Computed values

Compound	Symmetry	Functional	Plasma frequency [eV]	Rms Fermi velocity [×10⁵ m/s]	Resistivity times mean free path [×10⁻¹⁶ Ω m²]	Lowest plasma frequency [eV]	Highest plasma frequency [eV]	Resistivity times mean free path along best axis [×10⁻¹⁶ Ω m²]
RbAg2MoBr8	P-1	r²SCAN+U+rVV10	1.17	1.80	71.2	0.61	1.73	35.7